Computed values

Within G₀W₀@r2SCAN, LiTi₃O₄ [#12] (start: r²SCAN) is found to have an inelastic lifetime τ of 2 eV electrons in the G0W0 approximation of 2.6 fs, an electron IMFP at 2 eV (G0W0) of 0.3 nm, an inelastic lifetime τ of 2 eV holes in the G0W0 approximation of 1.7 fs, an inelastic mean free path (IMFP) of 2 eV holes from G₀W₀ of 0.7 nm and an electron IMFP at 5 eV (G0W0) of 0.3 nm. Within G₀W₀@r2SCAN, CaScTe₂ [#166] is found to have an inelastic lifetime τ of 2 eV electrons in the G0W0 approximation of 1.5 fs, an electron IMFP at 2 eV (G0W0) of 0.3 nm and an electron IMFP at 5 eV (G0W0) of 0.7 nm.